Computed values

r2SCAN gives inverse spinel nickel aluminate (space group Imma) an offset of the first spectral maximum above the first inflection of 0.4 eV.